Simulation summary

Q: What does HSE06 hybrid DFT give for SrMnTeO6 in P312?
A: The volume of the unit cell (Z = 1) is 120.6 Å³.

Q: What does DFT (PBEsol) give for TiMoPtSi<sub>3</sub> in Amm2?
A: The volume of the unit cell is 171.4 Å³ and the number of atoms in the cell is 12.

Q: What does r²SCAN+rVV10 give for K<sub>3</sub>LuBr<sub>6</sub> in P-31c?
A: The volume of the unit cell is 754.4 Å³, the number of formula units Z is 2 and the volume per atom is 37.72 Å³.

Task: estimate the r2SCAN meta-GGA result for Ca<sub>2</sub>TaSbO<sub>7</sub> in Imma.
Answer: volume of the unit cell 567.6 Å³ and number of formula units Z 4

Task: estimate the DFT (PBEsol) result for Ta<sub>2</sub>W<sub>4</sub>Mo in Cm.
Answer: volume of the unit cell (Z = 2) 225.2 Å³ and volume per atom 16.09 Å³

Task: estimate the PBEsol+U result for ZrSiO<sub>4</sub> in Cmmm.
Answer: volume of the unit cell (12 atoms) 123.3 Å³

Q: What does PET-MAD-S 1.6+D3(BJ) (machine-learned potential) give for MgCd3S2Te2 in Cm?
A: The volume of the unit cell is 458.9 Å³, the number of formula units Z is 2 and the volume per atom is 28.68 Å³.

Task: estimate the r2SCAN meta-GGA result for Ga4TiO8 in C2/m.
Answer: volume of the unit cell (26 atoms) 292.3 Å³

Task: estimate the DFT (PBEsol) result for MgZn3O4 in Cm.
Answer: volume of the unit cell 189.7 Å³, number of atoms in the cell 16 and volume per atom 11.86 Å³

Task: estimate the r²SCAN+rVV10 result for KIr<sub>2</sub>Te<sub>2</sub> in I4/mmm.
Answer: volume of the unit cell 227.6 Å³ and number of formula units Z 2

Task: estimate the r2SCAN meta-GGA result for VFeIrPt in Pmmm (remark: doubtful).
Answer: volume of the unit cell 55.02 Å³ and number of atoms in the cell 4

Q: What does r²SCAN+rVV10 give for Ag2InGaTe4 in I-4?
A: The volume of the unit cell is 509.4 Å³, the number of formula units Z is 2 and the volume per atom is 31.84 Å³.

Task: estimate the PET-MAD-S 1.6 (machine-learned potential) result for Ga<sub>3</sub>PAs<sub>2</sub> in Imm2.
Answer: volume of the unit cell 263.1 Å³ and number of formula units Z 2

Task: estimate the r2SCAN meta-GGA result for ordered Hg<sub>0.8</sub>Cd<sub>0.2</sub>Se in I-4.
Answer: volume of the unit cell (20 atoms) 588.2 Å³

Q: What does r2SCAN meta-GGA give for orthorhombic NiGe in Pnma?
A: The volume of the unit cell is 106.3 Å³ and the number of atoms in the cell is 8.

Q: What does r²SCAN+rVV10 give for Hg3OI in C2/m?
A: The volume of the unit cell is 566.0 Å³ and the number of formula units Z is 4.